First-principles data

crystal, symmetry, method, mean vibrational wavenumber of the Ba sublattice [cm⁻¹], mean vibrational wavenumber of the Sc sublattice [cm⁻¹], mean vibrational wavenumber of the V sublattice [cm⁻¹], mean vibrational wavenumber of the O sublattice [cm⁻¹]
barium scandium vanadium oxide Ba2ScVO6, Fm-3m, r²SCAN, 113, 252, 289, 376